compound	space group	functional	result
HfTa₂Mn₉	#166	r2SCAN	density of states at the Fermi level with spin-orbit coupling 0.64 per eV per atom; cohesive energy per atom with spin-orbit coupling (SOC) 4.19 eV per atom
ScMg2Pt2	Pmmn	r2SCAN	density of states at the Fermi level with spin-orbit coupling 0.46 per eV per atom; cohesive energy per atom with spin-orbit coupling (SOC) 4.41 eV per atom
Hf₃Co₂Ni	#65	r2SCAN	density of states at the Fermi level with spin-orbit coupling 0.60 per eV per atom; cohesive energy per atom with spin-orbit coupling (SOC) 5.71 eV per atom
HgSc2Se4	Fd-3m	r²SCAN+rVV10	density of states at the Fermi level with spin-orbit coupling 0.011 per eV per atom
Pt₃AgZn₄	#47	r2SCAN	density of states at the Fermi level with spin-orbit coupling 0.27 per eV per atom
Ta₅V	#65	r2SCAN	density of states at the Fermi level with spin-orbit coupling 1.08 per eV per atom; cohesive energy per atom with spin-orbit coupling (SOC) 7.02 eV per atom
Y2ScRhGa3Sn2	Amm2	r2SCAN	density of states at the Fermi level with spin-orbit coupling 0.38 per eV per atom
ThCoGa	#189	r2SCAN	density of states at the Fermi level with spin-orbit coupling 0.65 per eV per atom
Ca₄Au₃	#166	r2SCAN	density of states at the Fermi level with spin-orbit coupling 0.73 per eV per atom
Zr₂PtSi₂	#12	r2SCAN	density of states at the Fermi level with spin-orbit coupling 0.47 per eV per atom; cohesive energy per atom with spin-orbit coupling (SOC) 6.21 eV per atom
WRhPt	#44	r2SCAN	density of states at the Fermi level with spin-orbit coupling 0.55 per eV per atom; cohesive energy per atom with spin-orbit coupling (SOC) 6.29 eV per atom
FeNi₆Pt	#123	r2SCAN	density of states at the Fermi level with spin-orbit coupling 1.01 per eV per atom; cohesive energy per atom with spin-orbit coupling (SOC) 4.73 eV per atom
NiV₂Te₆	#12	r²SCAN+rVV10	density of states at the Fermi level with spin-orbit coupling 0.35 per eV per atom
Ti₂TaZn₂	#139	r2SCAN	density of states at the Fermi level with spin-orbit coupling 0.77 per eV per atom; cohesive energy per atom with spin-orbit coupling (SOC) 4.06 eV per atom
Rh₄PtZn₅	#123	r2SCAN	density of states at the Fermi level with spin-orbit coupling 0.38 per eV per atom; cohesive energy per atom with spin-orbit coupling (SOC) 3.83 eV per atom
PdInSn	F-43m	r2SCAN	density of states at the Fermi level with spin-orbit coupling 0.33 per eV per atom
Fe₂IrAl₃	#123	r2SCAN	density of states at the Fermi level with spin-orbit coupling 0.42 per eV per atom; cohesive energy per atom with spin-orbit coupling (SOC) 4.86 eV per atom
RuPt₄	#166	r2SCAN	density of states at the Fermi level with spin-orbit coupling 1.34 per eV per atom; cohesive energy per atom with spin-orbit coupling (SOC) 5.33 eV per atom
Sc₂HfAl	#123	r2SCAN	density of states at the Fermi level with spin-orbit coupling 0.85 per eV per atom; cohesive energy per atom with spin-orbit coupling (SOC) 4.63 eV per atom
BaAuInGa2	Imm2	r2SCAN	density of states at the Fermi level with spin-orbit coupling 0.40 per eV per atom
EuAu₂	#74	r2SCAN	density of states at the Fermi level with spin-orbit coupling 0.59 per eV per atom
ZrPt₂Al₄	#62	r2SCAN	density of states at the Fermi level with spin-orbit coupling 0.38 per eV per atom; cohesive energy per atom with spin-orbit coupling (SOC) 5.30 eV per atom
PtAu8	I4/mmm	r2SCAN	density of states at the Fermi level with spin-orbit coupling 0.28 per eV per atom
Rb3U3TiS8	R-3m	r²SCAN+rVV10	density of states at the Fermi level with spin-orbit coupling 0.32 per eV per atom